Simulation summary

[HSE06 with spin–orbit coupling] TlH2PO3 (Pna2_1, No. 33), mobile holes (h⁺): Seebeck coefficient at 900 K (doping 1e+18 per cm³) = 748 μV/K, Seebeck coefficient at 900 K (doping 1e+19 per cm³) = 549 μV/K, Seebeck coefficient at 900 K (doping 1e+20 per cm³) = 351 μV/K, Seebeck coefficient at 900 K (doping 1e+21 per cm³) = 151 μV/K
[DFT-r2SCAN] TaWMo (P3m1, No. 156): plasma frequency = 7.04 eV, rms Fermi velocity = 8.69 ×10⁵ m/s, resistivity times mean free path = 8.98 ×10⁻¹⁶ Ω m², lowest plasma frequency = 6.85 eV, highest plasma frequency = 7.39 eV, resistivity times mean free path along best axis = 8.29 ×10⁻¹⁶ Ω m²
[DFT-r2SCAN] Ca2Ag3 (R-3m): permittivity at 633 nm (ε1) = -13, permittivity at 633 nm (ε2) = 8.8
[DFT-r2SCAN] SrCrCoP2 (I-4m2): field gradient Vzz (P) = -2.71 ×10²¹ V/m², field gradient's asymmetry (P) = 0.44
[DFT-r2SCAN] PtZnSn (F-43m, No. 216), Sn-119 Mossbauer data: isomer shift against CaSnO3 or SnO2 (Sn) = 1.69 mm/s, quadrupole splitting (Sn) = 0.00 mm/s
[DFT-r2SCAN] Sc2AuZn (P4/mmm, No. 123): states at the Fermi level = 0.39 per eV per atom
[r²SCAN+rVV10 with HSE06 band edges] AgScO2(01-12) (R-3m)/4H SiC(10-10) heterojunction: valence offset (film less substrate) = -1.19 eV, conduction offset (film less substrate) = -0.81 eV
[DFT-r2SCAN] Nb2VCo3 (P6_3/mmc, No. 194), (10-12)-oriented surface: work function = 4.07 eV